compound & symmetry & system & method & remark & result \\
\hline
Ag1 Au1 Pd1 Y1 & #119 & (100) facet, 6.2 Å thin film & HSE06 & - & electronic DOS in a window of about ±0.2 eV centered on the Fermi energy 0.622 states/eV per atom \\
MgPdPtGe2 & I-4m2 & - & PBEsol & - & electronic DOS in a window of about ±0.2 eV centered on the Fermi energy 0.404 states/eV per atom \\
Al2In2N2PAs & Pmm2 & - & HISS & - & electronic DOS in a window of about ±0.2 eV centered on the Fermi energy 0.045 states/eV per atom \\
Al6 Cu2 Pt1 Ru1 & #156 & - & vdW-DF-cx & - & electronic DOS in a window of about ±0.2 eV centered on the Fermi energy 0.258 states/eV per atom \\
Ag1 Al5 Cu1 Rh1 & #156 & - & M06-SX & - & electronic DOS in a window of about ±0.2 eV centered on the Fermi energy 0.220 states/eV per atom \\
In2Ga3As3Bi2 & R3m & on the lattice of In2Ga3As3Sb2 & PBEsol & - & electronic DOS in a window of about ±0.2 eV centered on the Fermi energy 0.107 states/eV per atom \\
Ca1 Lu1 Zn1 & #107 & - & LDA+SOC & - & electronic DOS in a window of about ±0.2 eV centered on the Fermi energy 0.919 states/eV per atom; average electron speed at the Fermi level 2.774 10⁵ m/s \\
In3 Sn1 & #221 & (111) facet, 10.8 Å thin film & r²SCAN & doubtful & electronic DOS in a window of about ±0.2 eV centered on the Fermi energy 0.497 states/eV per atom \\
Hf2TiTe6 & C2/m & - & LAK & - & electronic DOS in a window of about ±0.2 eV centered on the Fermi energy 0.255 states/eV per atom \\
B1 C1 Hf2 & #38 & - & N12 & - & electronic DOS in a window of about ±0.2 eV centered on the Fermi energy 0.318 states/eV per atom; average electron speed at the Fermi level 5.114 10⁵ m/s \\
Hg2 S2 Sn1 Te1 & #139 & under 1.5 GPa & r²SCAN & - & electronic DOS in a window of about ±0.2 eV centered on the Fermi energy 0.257 states/eV per atom \\
Ag3 Nb5 & #35 & - & vdW-DF2 & - & electronic DOS in a window of about ±0.2 eV centered on the Fermi energy 0.838 states/eV per atom \\
Al2 Hf1 Ti1 & #123 & +1.5% shear, axes [001] and [110] & MS-PBEl & - & electronic DOS in a window of about ±0.2 eV centered on the Fermi energy 0.751 states/eV per atom; average electron speed at the Fermi level 4.390 10⁵ m/s; energy difference ΔE with respect to the unstrained lattice 1.337 meV/atom; shear stress σ$_s$ 1.634 GPa \\
TaRh2Al & P4/mmm & -2% uniaxial strain along [110] & r²SCAN & - & electronic DOS in a window of about ±0.2 eV centered on the Fermi energy 0.467 states/eV per atom; average electron speed at the Fermi level 6.352 10⁵ m/s; energy difference ΔE with respect to the unstrained lattice 4.251 meV/atom; axial stress under uniaxial loading (tensile positive) -4.771 GPa \\
Al4 Cu1 & #166 & - & LDA & - & electronic DOS in a window of about ±0.2 eV centered on the Fermi energy 0.369 states/eV per atom \\
Cu1 Ni1 Si1 Sr1 & #186 & +1.6% axial strain in the [11$\bar{2}$0] direction & PBEsol & - & electronic DOS in a window of about ±0.2 eV centered on the Fermi energy 0.455 states/eV per atom; energy difference ΔE with respect to the unstrained lattice 2.020 meV/atom; axial stress under uniaxial loading (tensile positive) 2.347 GPa \\